Simulation summary

| Compound | Space group | Method | Result |
|---|---|---|---|
| GeO2 | C222_1 | SevenNet-0+D3(BJ) (machine-learned potential) | volume of the unit cell 382.9 Å³; number of formula units Z 8; volume per atom 15.95 Å³ |
| RbAu | P6_3/mmc | HSEsol | unit cell volume 144.4 Å³; number of atoms in the cell 4; volume per atom 36.11 Å³ |
| TaOsB | Pnma | DFT-PBE | cell volume V 151.6 Å³; number of formula units Z 4 |
| Heusler TiNi2In | - | AM05 | unit-cell volume (16 atoms) 219.5 Å³ |